According to MACE-MPA-0 (machine-learned potential), InB3AsPSb2 (space group I212121) has a G_H of 34.45 GPa, an E_Hill of 91.94 GPa, a ν_H of 0.335, an estimated Vickers hardness (empirical correlation) of 5.202 GPa, a longitudinal acoustic velocity (polycrystalline average) of 5.060 km s⁻¹ and a v_t (polycrystal) of 2.523 km s⁻¹.
According to r2SCAN meta-GGA, Ca2Ru2Si2C (space group C2/m, No. 12) has a main component V_zz of the EFG tensor at Ca of -0.50 ×10²¹ V/m², an electric field gradient asymmetry η at the calcium nucleus of 0.02, a magnitude of the Ca quadrupole coupling constant of 0.490 MHz, a highest pure quadrupole resonance frequency of calcium of 0.105 MHz, a main component V_zz of the EFG tensor at Ru of 1.59 ×10²¹ V/m² and an electric field gradient asymmetry η at the ruthenium nucleus of 0.77.
According to r²SCAN with HSE06 band edges, a La-on-Ba antisite in layered perovskite BaLa2In2O7 has a charge-state transition level (0/+1) referenced to the VBM of 4.07 eV and a charge-state transition level (0/+1) under the CBM of 0.01 eV.
At the r²SCAN + SOC level, ordered Mg0.5Cd0.5S (space group P-4m2, No. 115) shows a valence-band spin splitting of 0.00 meV and a spin-orbit-induced spin splitting in the conduction band of 0.00 meV.
At the r2SCAN meta-GGA level, Ru3Rh (space group P63/mmc, No. 194) shows a spectral reflectance R(λ) at 450 nm of 73 %, a spectral reflectance R(λ) at 550 nm of 73 %, a spectral reflectance R(λ) at 633 nm of 69 % and a spectral reflectance R(λ) at 650 nm of 69 %.
At the r2SCAN meta-GGA level, BaScS2F (space group P4/mmm, No. 123) shows a specific heat capacity at constant volume c_V (T = 298 K) of 0.429 J/g·K.
At the r²SCAN + SOC level, conduction-band electrons in CdGeAsP (space group Cc, No. 9) (remark: The undoped crystal's own electrons and holes change the coefficient by 10 μV/K or more up to 10¹⁸ per cm³ at 900 K, and the second set's often at heavier doping and lower temperature too. Those values hang on the gap, and on giving electrons and holes the same relaxation time. r2SCAN usually makes a gap too narrow. HSE06 gives these bands a gap of 1.06 eV) shows a Seebeck coefficient S at T = 600 K and doping concentration 1e+18 cm⁻³ of -242 μV/K and a Seebeck coefficient S at T = 600 K and doping concentration 1e+19 cm⁻³ of -97 μV/K.
At the r²SCAN with HSE06 band edges level, C on N's site in SrMoN3 (space group P1) (site 1a at 0.65 0.38 0.68, in equilibrium with the phases into which the crystal would decompose) shows a formation energy in the +3 charge state with the Fermi level at the valence band maximum of -1.05 eV.
At the r2SCAN meta-GGA level, Ca3Au2Zn9 (space group Immm, No. 71) shows a Ca 3d partial density of states at the Fermi level per eV per Ca atom of 0.52, an Au 5d partial density of states at the Fermi level per eV per Au atom of 0.060 and a Zn 3d partial density of states at the Fermi level per eV per Zn atom of 0.006.
According to r²SCAN + SOC, conduction-band electrons in C6H2KN3O7 (space group P21/m, No. 11) (remark: The electrons are so heavy that they may hop rather than move in bands, which the calculation assumes) has a (S²σ/τ)_max at T = 300 K of 9.2 ×10¹⁰ W/(m K² s), a (S²σ/τ)_max at T = 600 K of 10 ×10¹⁰ W/(m K² s) and a (S²σ/τ)_max at T = 900 K of 9.6 ×10¹⁰ W/(m K² s).
At the r2SCAN meta-GGA level, MnCoAl2 (space group I4/mmm) shows an elastic constant C11 of 272 GPa, an elastic constant C12 of 51.3 GPa, an elastic constant C13 of 118 GPa, an elastic constant C33 of 157 GPa, an elastic constant C44 of 140 GPa and an elastic constant C66 of 80.0 GPa.
According to r²SCAN+rVV10, SrIn2Se4 (space group I422, No. 97) has an In 5s PDOS per atom integrated over occupied states of 1.0, a centre of gravity of the occupied In 5s states with respect to the top of the valence band of -5.56 eV, an In 5p PDOS per atom integrated over occupied states of 1.6, a Se 4p PDOS per atom integrated over occupied states of 4.7 and a centre of gravity of the occupied Se 4p states with respect to the top of the valence band of -1.68 eV.
According to r²SCAN+D3(BJ), Ag2CdPbS2Se2 (space group Fmm2, No. 42) has an average DOS within approximately ±0.2 eV of the Fermi level of 0.097 states/eV per atom.
According to r²SCAN + SOC, valence-band holes in perovskite NaMgF3 (space group Pnma, No. 62) (remark: The holes are so heavy that they may hop rather than move in bands, which the calculation assumes) has a Seebeck coefficient S at T = 900 K and doping concentration 1e+18 cm⁻³ of 978 μV/K, a Seebeck coefficient S at T = 900 K and doping concentration 1e+19 cm⁻³ of 780 μV/K, a Seebeck coefficient S at T = 900 K and doping concentration 1e+20 cm⁻³ of 581 μV/K and a Seebeck coefficient S at T = 900 K and doping concentration 1e+21 cm⁻³ of 383 μV/K.
According to N12-SX, TlInSeBr6 (space group I-4, No. 82) has a theoretical smallest valence-to-conduction band gap at the same k-point of 2.482 eV.
At the HSE06 hybrid DFT level, LuPSe4 (space group P-1, No. 2) shows a theoretical E_g^dir of 2.03 eV and a theoretical band gap in the presence of spin-orbit coupling of 1.92 eV.